Crystal, Space group, Method, Remark, Result
La2O5Se, No. 36, DFT (r2SCAN), -, cell volume 516.5 Å³; number of atoms in the cell 32; volume per atom 16.14 Å³
Sn2Au, No. 61, DFT-PBEsol, -, unit cell volume (Z = 8) 575.9 Å³; volume per atom 24.00 Å³
SnInSr2, No. 225, DFT (r2SCAN), -, conventional cell volume (Z = 4) 531.4 Å³
SrAg2GaS4, I-42m, MACE-MPA-0 (machine-learned potential), -, cell volume 356.0 Å³; number of atoms in the cell 16
TlHgCuTe3, No. 8, DFT-PBEsol, -, unit cell volume (Z = 2) 381.9 Å³; volume per atom 31.82 Å³
Li2Ni2C, P4/mmm, DFT (r2SCAN), -, volume of the unit cell 54.90 Å³; number of atoms in the cell 5; volume per atom 10.98 Å³
ferroelectric NaNO2, -, MACE-MPA-0+D3(BJ) (machine-learned potential), -, unit cell volume (8 atoms) 106.6 Å³
Pt2Mo-type Ni2V, -, DFT (LDA), -, unit-cell volume 63.87 Å³; number of formula units Z 2; volume per atom 10.64 Å³
Pd7Ti4Ge6, No. 229, DFT-PBEsol, -, cell volume (Z = 2) 521.9 Å³; volume per atom 15.35 Å³
ScLa2, No. 71, PET-OMat-S (machine-learned potential), -, volume of the conventional unit cell 196.8 Å³; number of atoms in the cell 6
Zn4RbSb4, No. 65, r²SCAN+rVV10, -, unit cell volume (18 atoms) 545.0 Å³
RuCo2, P-3m1, PET-OMat-S (machine-learned potential), not the ground state, unit cell volume 36.27 Å³; number of formula units Z 1
triclinic TlSbS2, -, rVV10, -, unit cell volume (Z = 4) 447.4 Å³
Zn6TiY5, No. 71, MACE-MPA-0 (machine-learned potential), -, volume of the conventional unit cell (24 atoms) 518.2 Å³; volume per atom 21.59 Å³
C15 Laves phase Pt2Ba, -, DFT (r2SCAN), -, volume of the conventional unit cell (Z = 8) 510.0 Å³
PtGeS, Pca21, PET-OMat-S+D3(BJ) (machine-learned potential), -, volume of the conventional unit cell 202.7 Å³; number of atoms in the cell 12; volume per atom 16.90 Å³